Simulation summary

KCoO₂ [R3̄m] (temperature: 300) was studied in r²SCAN+U, where its 4-phonon to total scattering rate ratio τ_4ph⁻¹/τ_tot⁻¹ for heat-carrying modes (phonon BTE, r2SCAN+U, 300 K) equals 13 %, its r2SCAN+U BTE phonon MFP at 50% thermal conductivity accumulation at room temperature equals 30.2 nm and its r2SCAN+U isotope effect P = κ_pure/κ_nat − 1 on the lattice thermal conductivity at room temperature equals 2.2 %.